1. trigonal InGaNAs (space group P3m1, trigonal): PET-MAD-S 1.6+D3(BJ) (machine-learned potential) unit cell volume 224.0 Å³, number of atoms in the cell 12
2. cubic cadmium palladium nitride Cd3PdN (space group Pm-3m, cubic): SevenNet-l3i5 (machine-learned potential) volume of the conventional unit cell 87.29 Å³, number of atoms in the cell 5, volume per atom 17.46 Å³
3. orthorhombic ordered Ba0.5Ca0.5ZrO3 (space group Pmn2_1, orthorhombic): r²SCAN volume of the conventional unit cell 278.8 Å³, number of atoms in the cell 20
4. orthorhombic strontium calcium iridium germanide SrCaIr4Ge4 (space group Cmmm, orthorhombic): MACE-MPA-0 (machine-learned potential) cell volume V 379.5 Å³, number of formula units Z 2
5. cubic iron beryllium silicide FeBe4Si (space group F-43m, cubic): r²SCAN unit cell volume 196.1 Å³, number of formula units Z 4, volume per atom 8.170 Å³
6. tetragonal rubidium gold carbide RbAuC2 (space group P4/mmm, tetragonal): r²SCAN cell volume V 104.8 Å³, number of atoms in the cell 4
7. K3TaNb2O9 (space group Cm): SevenNet-0 (machine-learned potential) unit cell volume 404.2 Å³, number of formula units Z 2, volume per atom 13.47 Å³
8. orthorhombic sodium platinum zirconium oxide Na2PtZrO5 (space group Pnma, orthorhombic): r²SCAN cell volume 426.2 Å³, number of formula units Z 4, volume per atom 11.84 Å³
9. rhombohedral strontium nickel bromide SrNiBr6 (space group R-3, rhombohedral): PET-OMat-S (machine-learned potential) cell volume V (hexagonal axes) 721.9 Å³, number of atoms in the cell 24
10. orthorhombic tantalum tungsten molybdenum arsenide TaW2MoAs4 (space group Amm2, orthorhombic): HSE12s cell volume V 257.3 Å³, number of formula units Z 2
11. monoclinic niobium zirconium carbide Nb3ZrC2 (space group Cm, monoclinic): PET-OMat-S (machine-learned potential) cell volume (Z = 2) 179.1 Å³
12. hexagonal Pb(SeH)I (space group P6_3mc, hexagonal): r²SCAN+rVV10 conventional cell volume 246.5 Å³, number of atoms in the cell 8